First-principles data

Crystal; Space group; Method; Result
Ca2AgAu3In2; P-4m2; MACE-MPA-0 (machine-learned potential); "unit cell volume 175.6 Å³; number of formula units Z 1"
tetragonal La₂AlTe (lanthanum aluminum telluride); P4/mmm, #123; r2SCAN+rVV10; "unit cell volume (4 atoms) 133.3 Å³; volume per atom 33.33 Å³"
monoclinic Y₂NCl₃; C2/c, #15; HSE06 hybrid DFT; "unit cell volume 526.1 Å³; number of atoms in the cell 24; volume per atom 21.92 Å³"
trigonal intermetallic YZn₃GaBi₄; P3̄, #147; r2SCAN+rVV10; "unit cell volume (72 atoms) 1860 Å³; volume per atom 25.83 Å³"
monoclinic intermetallic Au₆InSn₂; C2/m, #12; DFT (PBEsol); "unit cell volume 353.7 Å³; number of atoms in the cell 18"
monoclinic Pb₄SSe₂Te; P2/m, #10; PET-MAD-S 1.6 (machine-learned potential); unit cell volume (8 atoms) 242.5 Å³
triclinic NaMnP₂O₇; P1̄, #2; PBE+U; unit cell volume (22 atoms) 265.3 Å³
tetragonal intermetallic LaGa₅Pb; P4/nmm, #129; DFT (PBEsol); unit cell volume (Z = 2) 304.9 Å³
orthorhombic hafnium digermanide; Fddd, #70; r2SCAN+SOC; "unit cell volume 421.7 Å³; number of formula units Z 8"
rock-salt silver(I) chloride; -; PET-MAD-S 1.6+D3(BJ) (machine-learned potential); "unit cell volume 167.2 Å³; number of formula units Z 4"
trigonal disilicon tritelluride; P3̄1m, #162; r2SCAN+rVV10; "unit cell volume 282.9 Å³; number of atoms in the cell 10; volume per atom 28.29 Å³"
orthorhombic Ti₃Co₂Ni₂Si₅ (titanium cobalt nickel silicide); Pmm2, #25; MACE-MPA-0 (machine-learned potential); unit cell volume (Z = 1) 169.6 Å³